Crystal; Symmetry; Method; Remark; Result
Al2CTe; No. 122; r²SCAN; -; "elastic constant (C11) 160 GPa; elastic constant (C12) 54.4 GPa; elastic constant (C13) 75.8 GPa; elastic constant (C33) 135 GPa; elastic constant (C44) 86.8 GPa; elastic constant (C66) 64.0 GPa"
MgAg2GeSe4; No. 40; r2SCAN+rVV10; doubtful: it includes the strain energy of another functional's geometry; formation energy -0.51 eV per atom
MnCuAl2; No. 123; r²SCAN; -; "shear modulus 66.8 GPa; Young's modulus 168 GPa; Poisson ratio 0.26; density 5.39 g/cm³; hydrostatic bulk modulus 116 GPa; universal anisotropy index 2.0"
Ca2PdPt4Ga3; P-4m2; r²SCAN; -; "field gradient Vzz (Ca) 2.03 ×10²¹ V/m²; field gradient's asymmetry (Ca) 0.07; quadrupole coupling size (Ca) 2.00 MHz; highest NQR line (Ca) 0.429 MHz; field gradient Vzz (Pd) -1.95 ×10²¹ V/m²; field gradient's asymmetry (Pd) 0.00"